Simulation summary

Crystal; Space group; Theory; X-ray linear dichroism (XLD) at the fluorine K edge [Mb]; Energy of the first F K-edge peak below the conduction band minimum (BSE) [eV]
SnB₂O₃F₂; P31m, #157; BSE on r2SCAN; 3.38; 1.0